Simulation summary

formula	space group	theory	remark	result
monoclinic ZrTiNi$_{2}$Sn$_{2}$	Pm	DFT (r2SCAN)	-	band-gap shift per unit pressure 4.3 meV/GPa; calculated derivative of the band gap with respect to ln V -0.57 eV; calculated slope of the minimum direct gap vs. ln(V/V$_{0}$) -0.57 eV; bulk modulus 134 GPa
orthorhombic Ba(NH$_{3}$)$_{2}$(BH$_{4}$)$_{2}$	Pnc2	r2SCAN+rVV10	-	band-gap shift per unit pressure -30.7 meV/GPa; calculated derivative of the band gap with respect to ln V 0.51 eV; calculated slope of the minimum direct gap vs. ln(V/V$_{0}$) 0.51 eV; bulk modulus 16.4 GPa
monoclinic NbS$_{4}$	C2/c	r2SCAN+rVV10	-	band-gap shift per unit pressure -167 meV/GPa; calculated derivative of the band gap with respect to ln V 2.94 eV; calculated slope of the minimum direct gap vs. ln(V/V$_{0}$) 2.85 eV; bulk modulus 17.7 GPa
monoclinic Ba$_{7}$Fe$_{6}$S$_{14}$	C2/c	r2SCAN+rVV10	-	band-gap shift per unit pressure -9.6 meV/GPa; calculated derivative of the band gap with respect to ln V 0.42 eV; calculated slope of the minimum direct gap vs. ln(V/V$_{0}$) 0.37 eV; logarithmic volume derivative of the magnetic moment 0.11; bulk modulus 43.9 GPa
trigonal AcPtI	P-3m1	r2SCAN+rVV10	-	band-gap shift per unit pressure 25.5 meV/GPa; calculated derivative of the band gap with respect to ln V -0.68 eV; calculated slope of the minimum direct gap vs. ln(V/V$_{0}$) 0.03 eV; bulk modulus 26.6 GPa
Ca2Cu(PO4)2	P-1	DFT (r2SCAN)	-	band-gap shift per unit pressure 10.6 meV/GPa; calculated derivative of the band gap with respect to ln V -0.67 eV; calculated slope of the minimum direct gap vs. ln(V/V$_{0}$) 1.52 eV; logarithmic volume derivative of the magnetic moment 0.08; bulk modulus 62.6 GPa
PtCOCl2	P42/m	r2SCAN+rVV10	-	band-gap shift per unit pressure -174 meV/GPa; calculated derivative of the band gap with respect to ln V 1.97 eV; calculated slope of the minimum direct gap vs. ln(V/V$_{0}$) 2.00 eV; bulk modulus 11.3 GPa
cubic Zn$_{2}$Ge$_{3}$O$_{8}$	P4$_{3}$32	DFT (r2SCAN)	-	band-gap shift per unit pressure 41.1 meV/GPa; calculated derivative of the band gap with respect to ln V -6.69 eV; calculated slope of the minimum direct gap vs. ln(V/V$_{0}$) -7.06 eV; bulk modulus 163 GPa
monoclinic C$_{14}$H$_{8}$N$_{6}$Ni$_{2}$	C2/c	r2SCAN+rVV10	-	band-gap shift per unit pressure -104 meV/GPa; calculated derivative of the band gap with respect to ln V 2.37 eV; calculated slope of the minimum direct gap vs. ln(V/V$_{0}$) 2.11 eV; logarithmic volume derivative of the magnetic moment -0.02; bulk modulus 22.9 GPa
tetragonal Ba$_{2}$AgInO$_{4}$	P4/mmm	DFT (r2SCAN)	-	band-gap shift per unit pressure 9.7 meV/GPa; calculated derivative of the band gap with respect to ln V -0.86 eV; calculated slope of the minimum direct gap vs. ln(V/V$_{0}$) -6.78 eV; bulk modulus 88.3 GPa
PbEr₂S₄	Pnma	DFT (r2SCAN)	4f levels left out	band-gap shift per unit pressure -12.2 meV/GPa; calculated derivative of the band gap with respect to ln V 0.73 eV; calculated slope of the minimum direct gap vs. ln(V/V$_{0}$) 2.00 eV; bulk modulus 59.7 GPa
monoclinic Al$_{2}$Te$_{5}$	C2/m	r2SCAN+rVV10	-	band-gap shift per unit pressure -68.0 meV/GPa; calculated derivative of the band gap with respect to ln V 1.21 eV; bulk modulus 17.8 GPa